[DFT-r2SCAN] Ti3Sb in I4/mcm, #140: N(EF) including spin-orbit coupling = 0.72 per eV per atom
[SOGGA] B20 RuGe in P213 (remark: without LO-TO splitting): highest-frequency Γ mode without LO–TO splitting = 306 cm^-1
[DFT-r2SCAN] Rh4CuAl3 in Pmmm: Rh 4d partial density of states at the Fermi level per eV per Rh atom = 0.59, Cu 3d partial density of states at the Fermi level per eV per Cu atom = 0.53, Al 3p partial density of states at the Fermi level per eV per Al atom = 0.10
[DFT-r2SCAN] low-temperature argyrodite Cu8GeS6: effective electron mass in the a direction = 0.30 m0, electron effective mass along c = 0.30 m0, effective electron mass in the b direction = 0.32 m0
[r2SCAN+rVV10] TmHBrCl in P6_3mc, #186: magnitude of the Br quadrupole coupling constant = 41.3 MHz, highest pure quadrupole resonance frequency of bromine = 20.6 MHz, zz component of the Cl electric-field-gradient tensor in its principal axis system = 0.52 ×10²¹ V/m², electric field gradient asymmetry η at the chlorine nucleus = 0.00, magnitude of the Cl quadrupole coupling constant = 1.03 MHz, highest pure quadrupole resonance frequency of chlorine = 0.515 MHz
[DFT-r2SCAN] RbH3P2O6 in P-1, #2: Rb 4p electron count per atom (filled states) = 6.0, occupied Rb 4p band centre relative to the VBM = -8.41 eV, H 1s electron count per atom (filled states) = 0.4, occupied H 1s band centre relative to the VBM = -7.74 eV, P 3p electron count per atom (filled states) = 1.5, occupied P 3p band centre relative to the VBM = -5.36 eV
[r2SCAN+rVV10 and PBEsol+U] AgFe2GaTe4 in I-42m (remark: signs depend on the cell's orientation): d14 coefficient = 4.3 pC/N, d36 coefficient = 8.1 pC/N
[r2SCAN+rVV10] SbS in P-3m1, #164: N(EF) = 0.044 per eV per atom